DFT results

compound; space group; method; result
AuCuSr₂; Fm3̄m, No. 225; AM05; volume of the conventional unit cell (Z = 4) 423.0 Å³
CdY; Pm3̄m, No. 221; PET-OMAD-S (machine-learned potential); cell volume V (Z = 1) 50.20 Å³
ThZrSb; I4/mmm; r²SCAN+rVV10; unit cell volume (Z = 4) 323.3 Å³
CuAu-ordered AsGa₂P; -; DFT (LDA); "cell volume V 83.67 Å³; number of formula units Z 1; volume per atom 20.92 Å³"
N₇O₁₄Ti₁₅; P3̄, No. 147; DFT (r2SCAN); cell volume (36 atoms) 382.3 Å³
Nb₅Pb; Cmmm, No. 65; PET-MAD-S 1.6 (machine-learned potential); cell volume V (12 atoms) 227.9 Å³
Ba₄Ge₄LiZn₃; I4̄2m, No. 121; HSEsol; "unit cell volume 622.7 Å³; number of atoms in the cell 24; volume per atom 25.94 Å³"
CaPbHfZrO6; Cm; DFT (r2SCAN); "unit cell volume 270.1 Å³; number of formula units Z 2"
H₆LiRb₂U; Fm3̄m, No. 225; DFT (r2SCAN); "cell volume (Z = 4) 696.4 Å³; volume per atom 17.41 Å³"
Mg₃Te₄Zn; P4̄3m, No. 215; HSEsol; "unit cell volume 254.0 Å³; number of formula units Z 1"
TiNiH3; Cmcm; DFT (r2SCAN); unit cell volume (20 atoms) 136.0 Å³
InIrO₄; I4₁md, No. 109; DFT (r2SCAN); "unit-cell volume (24 atoms) 281.2 Å³; volume per atom 11.72 Å³"
BaCs₂Ir; Cmcm, No. 63; optB86b-vdW; "unit cell volume (Z = 4) 771.0 Å³; volume per atom 48.19 Å³"
AuRhSe₂; P6₃/mmc, No. 194; PET-OMAD-S (machine-learned potential); unit cell volume (8 atoms) 170.8 Å³
Mo3Nb3Al2C4; P-3m1; DFT-PBE; cell volume V (12 atoms) 155.5 Å³
Ga₄HfV₂; I4/mmm, No. 139; hybrid DFT (HSE06); unit-cell volume (14 atoms) 211.6 Å³